Simulation summary

Within r2SCAN, K3MnH5 (space group I4/mcm) is found to have an elastic constant (C11) of 28.2 GPa, an elastic constant (C12) of 7.0 GPa, an elastic constant (C13) of 11.5 GPa, an elastic constant (C33) of 33.9 GPa, an elastic constant (C44) of 14.5 GPa and an elastic constant (C66) of 11.0 GPa.
C₂₄H₁₂Br₂O₆ (space group P1̄, no. 2) was studied in r2SCAN+rVV10, where its mean electron mass equals 4.20 m_e.